First-principles data

crystal, space group, system, method, remark, result, experimental value
rhombohedral ZnSiF₆, R3̄, -, r2SCAN meta-GGA, -, mean onsite force constant of the zinc atoms 169 N/m; mean onsite force constant of the silicon atoms 617 N/m; mean onsite force constant of the fluorine atoms 190 N/m, -
triclinic C₁₈H₂₈F₆O₆Zn, P1̄, -, r2SCAN+rVV10, -, E above hull 205 meV/atom; cohesive energy of the solid 4.43 eV/atom; calculated density 1.65 g/cc, -
La3AgSnSe7, P63, at 300 K, r2SCAN+rVV10, -, third-order force as a percentage of the second-order force for classical thermal displacements 19; Γ_4ph as a percentage of Γ_total for heat-carrying phonons 9; tunnelling contribution as a percentage of thermal conductivity 14, -
monoclinic TiCaGeO₅, C2/c, "oxygen vacancy, 4e site (0, 0.07, 0.25)", r2SCAN with HSE06 band edges, "further charges may be stable; By its imaginary polar vibration the perfect crystal would distort at 0 K, and these numbers are for the undistorted form", ε(+/2+) − E_v 3.92 eV; E_c − ε(+/2+) 0.56 eV, -
tetragonal AuNi₆W, P4/mmm, -, r2SCAN meta-GGA, -, average Bader charge of W 0.89 e; average Bader charge of Ni -0.05 e; average Bader charge of Au -0.57 e, -
K3SmNb2O8, P-3m1, -, r2SCAN shifted to the HSE06 gap, -, long-wavelength refractive index 1.77; electronic part of the relative permittivity (ε_el) 3.14; n(589 nm) 1.80; Δn(λ → ∞) 0.073; double refraction for 589 nm light 0.077; Abbe value 39, -
Y3ScO6, Cmc21, "O vacancy, site 8b at 0.16 0.01 0.27", DD-RSH-CAM, -, ε(2-/-) − E_v 6.56 eV, -
tetragonal SnGa₂ZnAs₄, I4̄2m, -, HSE06 hybrid DFT, -, "theoretical smallest direct band-gap energy E_g,dir 0.91 eV; calculated density 5.35 g/cc; E_compound − E_competing phases 6 meV/atom", -
Y3In3ZrSe8, R-3m, -, r2SCAN+SOC, "The undoped crystal's own electrons and holes change the coefficient by 10 μV/K or more up to 10¹⁸ per cm³ at 300 K, up to 10¹⁹ at 600 K and up to 10¹⁹ at 900 K, and the second set's often at heavier doping and lower temperature too. Those values hang on the gap, and on giving electrons and holes the same relaxation time. r2SCAN usually makes a gap too narrow. HSE06 gives these bands a gap of 0.48 eV", "relaxation-time-normalized electrical conductivity of the undoped crystal parallel to the a axis at room temperature 0.025 ×10¹⁸ per Ω m s; relaxation-time-normalized electrical conductivity of the undoped crystal parallel to the a axis at 600 K 0.47 ×10¹⁸ per Ω m s; relaxation-time-normalized electrical conductivity of the undoped crystal parallel to the a axis at 900 K 1.5 ×10¹⁸ per Ω m s; σ_c/τ (undoped, 300 K) 0.043 ×10¹⁸ per Ω m s; σ_c/τ (undoped, 600 K) 0.81 ×10¹⁸ per Ω m s; σ_c/τ (undoped, 900 K) 2.6 ×10¹⁸ per Ω m s", -
B1 PbSe, -, -, "PET-OMAD, harmonic, on a structure that the potential relaxed and DFT didn't", without LO-TO splitting, highest Γ-point phonon frequency 50 1/cm, zone-centre TO phonon = 5.5 meV (rock-salt)
tetragonal In₂CdAg₂S₅, I4̄2d, -, DD-r2SCANH with spin-orbit coupling, -, lowest direct band-to-band transition energy minus band gap in DD-r2SCANH 0.00 eV, -
tetragonal CuLuAs₂, P4/nmm, -, r2SCAN meta-GGA, -, absorption cross section per unit volume of a small sphere in water from 400 to 700 nm 16 μm²/μm³; absorption cross section per unit volume of a small sphere in water from 700 to 1350 nm 5.8 μm²/μm³, -
Ca3Ni, Cmcm, -, r2SCAN+rVV10, -, absorption cross section per unit volume of a small sphere in water from 400 to 700 nm 38 μm²/μm³; absorption cross section per unit volume of a small sphere in water from 700 to 1350 nm 6.8 μm²/μm³, -
orthorhombic NbBa₃F₁₀, Cmcm, -, HSE06 hybrid DFT, -, max abs(m) in Nb atomic spheres 0.51 Bohr magnetons, -
orthorhombic TaO₂, Pbca, -, r2SCAN meta-GGA, -, Ta 5d PDOS per atom integrated over occupied states 2.7; centre of gravity of the occupied Ta 5d states with respect to the Fermi energy -4.91 eV; O 2p PDOS per atom integrated over occupied states 4.9; centre of gravity of the occupied O 2p states with respect to the Fermi energy -5.62 eV, -
Ca2Ir3ZnGe4, P-4m2, -, r2SCAN meta-GGA, -, atomic volume 18.2 Å³/atom, -